According to r2SCAN, Eu₂Cu(SO₄)₂(TeO₃)₂(001) [P1̄] (Eu-terminated, with O beneath) has a m_loc of the uppermost Eu sites of 6.06 Bohr magnetons and a m_loc of the uppermost Cu sites of 0.56 Bohr magnetons.

At the r2SCAN+rVV10 level, Pa₆BCl₁₅ [Im3̄m] shows an electron band mass of 5.90 mₑ.

At the BEEF-vdW level, Ba₂N₂I [C2/c] shows a density of states N(E) averaged over approximately EF ± 0.2 eV of 0.481 states/eV per atom.

According to r2SCAN, Ti₅Fe₃(110) [P4/mmm] has a surface formation energy of 2.09 J m⁻².

According to r2SCAN+U, SrFe₂(SO₃)₄ [P2/m] (temp. 600 K) has a phonon thermal conductivity along the a axis of 1.5 W/mK, a LTC along the b-axis of 2.4 W/mK and a lattice thermal conductivity along [001] of 1.4 W/mK.

At the r2SCAN+U level, Mg₂NiO₃ [Immm] (temp. 600 K) shows a phonon thermal conductivity along the a axis of 16 W/mK, a LTC along the b-axis of 14 W/mK and a lattice thermal conductivity along [001] of 13 W/mK.

At the r2SCAN+rVV10 level, SrIn₂As₂ [P6₃/mmc] shows an elastic constant C11 of 99.1 GPa, an elastic constant C12 of 29.0 GPa, an elastic constant C13 of 29.7 GPa, an elastic constant C33 of 97.7 GPa and an elastic constant C44 of 31.0 GPa.

At the PBEsol + spin-orbit coupling level, CaScPt2 [P4/mmm] shows a phonon energy ħω below which 50% of the resistivity ρ(77 K) arises of 7.4 meV.

According to r2SCAN, CsGa₃F₉ [P6/mmm] has a ΔEf of -2.78 eV per atom.

According to r2SCAN+U, Li₂CoW₂O₈ [P1̄] has a W a-axis RMS displacement at 298 K of 0.061 Å, an rms displacement u_rms of W along [010] at T = 298 K of 0.061 Å, an rms thermal displacement of W atoms parallel to c at 298 K of 0.063 Å, an O a-axis RMS displacement at 298 K of 0.080 Å, an rms displacement u_rms of O along [010] at T = 298 K of 0.081 Å and an rms thermal displacement of O atoms parallel to c at 298 K of 0.083 Å.

At the r2SCAN level, Pd₉Si₂Sb [P4/mmm] shows a ΔEf of -0.37 eV per atom.

According to r2SCAN, CaLa₂Zn₈ [Immm] has a L* (CIELAB colour) of 83, an a* (CIELAB colour) of -2, a colour coordinate b* of 3 and a C* of 4.

In the lab, WO3 (Pbcn) shows a density of 7160 kg/m³ (orthorhombic, 298 K). According to r2SCAN+U, WO₃ [Pbcn] has a density of 7.14 g/cm3 and an energy above the lowest-energy combination of other phases of -57 meV per atom.

According to optB88-vdW, PdTl₂Cl₆ [Fm3̄m] (remark: doubtful) has an orientationally averaged effective hole mass (harmonic average) of 1.964 mₑ.

At the r2SCAN level, PbFCl-type PrOCl [P4/nmm] shows an avg. on-site spring constant k of Pr of 201 N/m, an avg. on-site spring constant k of O of 168 N/m and an avg. on-site spring constant k of Cl of 57 N/m.

At the r2SCAN+U level, Mg₁₅NiO₁₆ [R3̄m] (remark: the magnetic order is undecided) shows a max. atomic moment of 1.69 Bohr magnetons, a volume magnetization μ0M of 0.08 T and a ferromagnetic stabilization energy relative to the lowest competing magnetic order of 0.0 meV per magnetic atom.